trigonal CoAu2In2 (space group P3m1)
functional: DFT-HSE06
remark: doubtful
lowest zone-center optical phonon frequency (negative if imaginary): 58.79 cm^-1

KMnTe2 (space group I-4m2)
functional: PBEsol+DMFT
maximum PM-phase persistent d-shell moment: 3.768 Bohr magnetons
largest instantaneous d-electron local moment: 3.907 Bohr magnetons

zinc germanium tungsten gallium oxide glass (Ge/(Zn+Ge+W+Ga) = 0.3, W/(Zn+Ge+W+Ga) = 0.2, Ga/(Zn+Ge+W+Ga) = 0.12)
functional: r2SCAN+rVV10
remark: a learned potential made the glass; this method failed its lab check; its conductivities tend to be low
thermal conductivity (Allen-Feldman, 100 K): 0.370 W/(m K)
thermal conductivity (Allen-Feldman, 150 K): 0.469 W/(m K)
thermal conductivity (Allen-Feldman, 200 K): 0.531 W/(m K)
thermal conductivity (Allen-Feldman, 250 K): 0.574 W/(m K)
thermal conductivity (Allen-Feldman, 400 K): 0.645 W/(m K)
thermal conductivity (Allen-Feldman, 500 K): 0.669 W/(m K)

monoclinic CaSc2Te4 (space group P2/m), temperature: 300 K
functional: r2SCAN+rVV10
frequency at which the normalised accumulated lattice thermal conductivity reaches 50%: 49 cm^-1
frequency at which the normalised accumulated lattice thermal conductivity reaches 90%: 112 cm^-1

monoclinic Co2Sn5 (space group C2/c)
functional: DFT-r2SCAN
D_calc: 8.46 g/cc
energy above the convex hull of competing phases: 179 meV per atom
cohesive energy per atom: 3.50 eV atom⁻¹
density of states at the Fermi energy: 0.51 per eV per atom

monoclinic SnVTe4 (space group C2/m)
functional: r2SCAN+rVV10
average net Bader charge per Sn atom: 0.80 e
average net Bader charge per V atom: 1.16 e
average net Bader charge per Te atom: -0.49 e

orthorhombic Cu2CdSiSe2S2 (space group Fmm2)
functional: r2SCAN + SOC
remark: The undoped crystal's own electrons and holes change the coefficient by 10 μV/K or more up to 10¹⁸ per cm³ at 900 K, and the second set's often at heavier doping and lower temperature too. Those values hang on the gap, and on giving electrons and holes the same relaxation time. r2SCAN usually makes a gap too narrow. HSE06 gives these bands a gap of 1.86 eV
undoped electrical conductivity over relaxation time along the a axis at 600 K: 0.00017 ×10¹⁸ per Ω m s
undoped electrical conductivity over relaxation time along the a axis at 900 K: 0.012 ×10¹⁸ per Ω m s
undoped electrical conductivity over relaxation time along the b axis at 600 K: 0.00017 ×10¹⁸ per Ω m s
undoped electrical conductivity over relaxation time along the b axis at 900 K: 0.012 ×10¹⁸ per Ω m s
σcc/τ at zero doping and T = 600 K: 0.00016 ×10¹⁸ per Ω m s
σcc/τ at zero doping and T = 900 K: 0.011 ×10¹⁸ per Ω m s

cubic Ru2FeSi (space group Fm-3m)
functional: DFT-r2SCAN
site-projected magnetic moment of Ru: 0.44 Bohr magnetons
site-projected magnetic moment of Fe: 3.21 Bohr magnetons
measured: ordered moment 3.7 μB (Heusler, L21/B2, for Fe, 4.2 K)

orthorhombic RbGe2Cl5 (space group Cmcm)
functional: DFT-HSE06
computed smallest direct band-gap energy Eg,dir: 2.87 eV
computed E_gap with SO coupling: 2.84 eV

LaAl0.5In0.5O3/NaTaO3 on NaTaO3(001)
functional: a dielectric-dependent hybrid + SOC
valence band step from NaTaO3 to LaAl0.5In0.5O3: 0.302 eV
computed Eg(LaAl0.5In0.5O3): 6.50 eV
computed Eg(NaTaO3): 4.48 eV

MgSiO3 post-perovskite (space group Cmcm)
functional: DFT-r2SCAN
rms displacement of O along one axis at 0 K: 4.7 pm
rms displacement of O along one axis at room temperature: 5.8 pm
rms displacement of Mg along one axis at 0 K: 5.3 pm
rms displacement of Mg along one axis at room temperature: 8.0 pm
rms displacement of Si along one axis at 0 K: 3.8 pm
rms displacement of Si along one axis at room temperature: 5.1 pm

monoclinic KTl2InF6 (space group P2_1/c)
functional: DFT-r2SCAN
avg. Bader vol. (K): 18.8 Å3
avg. Bader vol. (Tl): 30.4 Å3
avg. Bader vol. (In): 11.1 Å3
avg. Bader vol. (F): 16.1 Å3

Pnma GeSe(100) on F-43m GaN(110)
functional: r2SCAN+rVV10
work of separation: 1.10 J/m^2
shortest interfacial contact distance: 1.97 Å
interface dipole barrier: -0.355 eV

Bi2NiGaO6 (space group R3)
functional: r2SCAN+U
Pugh ratio (K/G): 2.15
longitudinal sound velocity: 4.86 km s⁻¹
S-wave velocity VS: 2.61 km s⁻¹
mean acoustic wave velocity: 2.91 km s⁻¹
Debye temperature θD: 376 K
amorphous limit of the lattice thermal conductivity: 1.1 W/(m K)

orthorhombic ZrGeTe4 (space group Cmc2_1)
functional: r2SCAN and r2SCAN+rVV10
total (electronic + ionic) dielectric constant: 16.7

hexagonal EuHgSn (space group P6_3mc)
functional: DFT-r2SCAN
density of states at the Fermi level: 0.14 per eV per atom